We ran HSE06 hybrid DFT on ordered In0.8Al0.2Sb0.8As0.2 in #119 (remark: doubtful: it includes the strain energy of another functional's geometry) and found that its ΔH_f is -0.25 eV atom⁻¹.
We ran r²SCAN+rVV10 on Cd8 Eu1 Hg23 S32 in #111 and found that its ΔH_f is -0.40 eV atom⁻¹.
We ran AM05 on As1 In1 Pt5 in #123 and found that its ΔH_f is -0.35 eV atom⁻¹.
When Hf4 N3 in #139 is calculated with r2SCAN meta-GGA, the ΔH_f is -1.62 eV atom⁻¹.
When Ga1 Ru2 V1 in #123 is calculated with LAK (remark: doubtful: it includes the strain energy of another functional's geometry), the ΔH_f is -0.49 eV atom⁻¹.
We ran r2SCAN meta-GGA on Cu5 Sc4 Y1 in #123 and found that its ΔH_f is -0.25 eV atom⁻¹.
We ran r2SCAN meta-GGA on MgIr in Cmmm and found that its ΔH_f is -0.31 eV atom⁻¹.
When C15 ZrV2 in #227 is calculated with r2SCAN meta-GGA, the ΔH_f is 0.08 eV atom⁻¹.
We ran r²SCAN+rVV10 on Be2 F5 N1 O1 in #143 and found that its ΔH_f is -2.50 eV atom⁻¹.
We ran r2SCAN meta-GGA on Ir1 La1 Mg1 O6 in #149 and found that its ΔH_f is -2.00 eV atom⁻¹.
We ran r2SCAN meta-GGA on Ca2 O8 Pb3 in #12 and found that its ΔH_f is -1.72 eV atom⁻¹.
We ran r2SCAN meta-GGA on Ga3BP4 in R3m and found that its ΔH_f is -0.33 eV atom⁻¹.
We ran r2SCAN meta-GGA on Fe3Pd12Au in P4/mmm and found that its ΔH_f is -0.14 eV atom⁻¹.
We ran r2SCAN meta-GGA on C1 N2 Ti8 in #12 and found that its ΔH_f is -0.91 eV atom⁻¹.
When ordered GeS0.25Se0.5Te0.25 in #6 is calculated with r²SCAN+rVV10, the ΔH_f is -0.17 eV atom⁻¹.
When Cl4 Li1 Pb1 Rb1 in #11 is calculated with r²SCAN+rVV10, the ΔH_f is -1.87 eV atom⁻¹.
When NiSiP in F-43m is calculated with SOGGA11, the ΔH_f is -0.17 eV atom⁻¹.
When Cu16 Ga1 La15 O48 in #8 is calculated with r²SCAN+U, the ΔH_f is -2.19 eV atom⁻¹.
When C1 Nb1 Ta1 in #156 is calculated with SevenNet-0 (machine-learned potential), the ΔH_f is -0.59 eV atom⁻¹.
When Cu2 Pt1 Sc1 in #123 is calculated with SevenNet-0 (machine-learned potential) (remark: doubtful: it relaxed to a cell whose proportions differ from the given one's by over 8%), the ΔH_f is -0.55 eV atom⁻¹.
When BaCuO2(O2) in P-1 is calculated with r2SCAN meta-GGA, the ΔH_f is -1.29 eV atom⁻¹.
We ran r2SCAN meta-GGA on Na1 O8 P2 Te1 in #12 and found that its ΔH_f is -1.88 eV atom⁻¹.
We ran r²SCAN+rVV10 on Bi1 Ge5 Te4 in #139 and found that its ΔH_f is 0.05 eV atom⁻¹.
We ran r2SCAN meta-GGA on Au1 Ba1 Ge1 in #198 and found that its ΔH_f is -0.73 eV atom⁻¹.
We ran r²SCAN+rVV10 on InZr2Se4 in P2/m and found that its ΔH_f is -1.31 eV atom⁻¹.
We ran r2SCAN meta-GGA on In2 O6 Pu1 in #136 and found that its ΔH_f is -2.15 eV atom⁻¹.
When pyrochlore iridate Pr2Ir2O7 is calculated with r2SCAN meta-GGA, the ΔH_f is -2.15 eV atom⁻¹.
We ran r2SCAN meta-GGA on Sr4Ca3Mg in P4/mmm and found that its ΔH_f is 0.01 eV atom⁻¹.
When La1 N5 Sr3 W1 in #14 is calculated with r2SCAN meta-GGA, the ΔH_f is -1.21 eV atom⁻¹.
When Cs3 F7 Y1 in #8 is calculated with r2SCAN meta-GGA, the ΔH_f is -3.25 eV atom⁻¹.
When Ag3Sn4 in C2/m is calculated with r2SCAN meta-GGA, the ΔH_f is 0.11 eV atom⁻¹.
When Ag1 Au1 Ca2 Sb2 in #6 is calculated with r²SCAN+rVV10, the ΔH_f is -0.81 eV atom⁻¹.